Simulation summary

CaAgZnF<sub>6</sub> (P4<sub>2</sub>nm) by r²SCAN -> electron effective mass for density of states calculations 8.7 mₑ, N<sub>c</sub> at 300 K 6.4e+20 cm^-3, gap to the next-higher conduction band in the same spin channel 0.00 eV, density of states effective mass of holes 29 mₑ, valence-band effective DOS at 300 K 3.9e+21 cm^-3, E(VB) − E(VB−1) in the spin channel of the valence-band maximum 0.00 eV